DFT results

Calculations on Ba2CeFeO6 (Fm-3m) with r²SCAN+U yield a Ba 5d projected DOS at the Fermi level (states/eV per Ba atom) of 0.004, a Ce 5d projected DOS at the Fermi level (states/eV per Ce atom) of 0.037, a Ce 4f projected DOS at the Fermi level (states/eV per Ce atom) of 0.28, a Fe 3d projected DOS at the Fermi level (states/eV per Fe atom) of 0.37 and an O 2p projected DOS at the Fermi level (states/eV per O atom) of 0.22.
Calculations on Ca2Rh5GeSi2 (P4/mbm) with r²SCAN yield a Ca 3d projected DOS at the Fermi level (states/eV per Ca atom) of 0.066, a Rh 4d projected DOS at the Fermi level (states/eV per Rh atom) of 0.28, a Ge 4s projected DOS at the Fermi level (states/eV per Ge atom) of 0.068, a Ge 4p projected DOS at the Fermi level (states/eV per Ge atom) of 0.27 and a Si 3p projected DOS at the Fermi level (states/eV per Si atom) of 0.098.
With r²SCAN, we obtain for SrPd4CuIn2 (R-3m) a Sr 4d projected DOS at the Fermi level (states/eV per Sr atom) of 0.47, a Pd 4d projected DOS at the Fermi level (states/eV per Pd atom) of 0.23, a Cu 3d projected DOS at the Fermi level (states/eV per Cu atom) of 0.13, an In 5s projected DOS at the Fermi level (states/eV per In atom) of 0.078 and an In 5p projected DOS at the Fermi level (states/eV per In atom) of 0.62.
Calculations on Hf3Zr3NbN8 (R-3m) with r²SCAN yield a Hf 5d projected DOS at the Fermi level (states/eV per Hf atom) of 0.24, a Zr 4d projected DOS at the Fermi level (states/eV per Zr atom) of 0.44, a Nb 4d projected DOS at the Fermi level (states/eV per Nb atom) of 0.92 and a N 2p projected DOS at the Fermi level (states/eV per N atom) of 0.10.
With r²SCAN, we obtain for Hf3NbRu2 (P4/mmm) a Hf 5d projected DOS at the Fermi level (states/eV per Hf atom) of 0.52, a Nb 4d projected DOS at the Fermi level (states/eV per Nb atom) of 1.09 and a Ru 4d projected DOS at the Fermi level (states/eV per Ru atom) of 0.22.
With r²SCAN, we obtain for Nb2VCo9 (P4/mmm) a Nb 4d projected DOS at the Fermi level (states/eV per Nb atom) of 0.11, a V 3d projected DOS at the Fermi level (states/eV per V atom) of 0.23 and a Co 3d projected DOS at the Fermi level (states/eV per Co atom) of 0.64.
With r²SCAN, we obtain for SrPdZnGe2 (I-4m2) a Sr 4d projected DOS at the Fermi level (states/eV per Sr atom) of 0.27, a Pd 4d projected DOS at the Fermi level (states/eV per Pd atom) of 0.27, a Zn 3d projected DOS at the Fermi level (states/eV per Zn atom) of 0.014, a Ge 4s projected DOS at the Fermi level (states/eV per Ge atom) of 0.041 and a Ge 4p projected DOS at the Fermi level (states/eV per Ge atom) of 0.38.
With r²SCAN, we obtain for CrFeNi3 (C2/m) a Cr 3d projected DOS at the Fermi level (states/eV per Cr atom) of 0.91, a Fe 3d projected DOS at the Fermi level (states/eV per Fe atom) of 0.40 and a Ni 3d projected DOS at the Fermi level (states/eV per Ni atom) of 0.78.
With r²SCAN+rVV10, we obtain for AuGeSe3 (C2/m) an Au 5d projected DOS at the Fermi level (states/eV per Au atom) of 0.43, a Ge 4s projected DOS at the Fermi level (states/eV per Ge atom) of 0.046, a Ge 4p projected DOS at the Fermi level (states/eV per Ge atom) of 0.066 and a Se 4p projected DOS at the Fermi level (states/eV per Se atom) of 0.43.
Calculations on BiRhS2 (P3m1) with r²SCAN+rVV10 yield a Bi 6s projected DOS at the Fermi level (states/eV per Bi atom) of 0.017, a Bi 6p projected DOS at the Fermi level (states/eV per Bi atom) of 0.42, a Rh 4d projected DOS at the Fermi level (states/eV per Rh atom) of 0.087 and a S 3p projected DOS at the Fermi level (states/eV per S atom) of 0.053.
Calculations on SrPd2Ga3 (Cmcm) with r²SCAN yield a Sr 4d projected DOS at the Fermi level (states/eV per Sr atom) of 0.46, a Pd 4d projected DOS at the Fermi level (states/eV per Pd atom) of 0.27, a Ga 4s projected DOS at the Fermi level (states/eV per Ga atom) of 0.042 and a Ga 4p projected DOS at the Fermi level (states/eV per Ga atom) of 0.45.
With r²SCAN, we obtain for Ce4Fe3B6 (R-3m) a Ce 5d projected DOS at the Fermi level (states/eV per Ce atom) of 0.32, a Ce 4f projected DOS at the Fermi level (states/eV per Ce atom) of 1.15, a Fe 3d projected DOS at the Fermi level (states/eV per Fe atom) of 0.58 and a B 2p projected DOS at the Fermi level (states/eV per B atom) of 0.051.